DFT results

HSE06 + spin-orbit coupling predicts that LaMoN3 (space group R3c, no. 161) has an undoped thermopower S at 900 K with relaxation time inversely proportional to the DOS of -154 μV/K.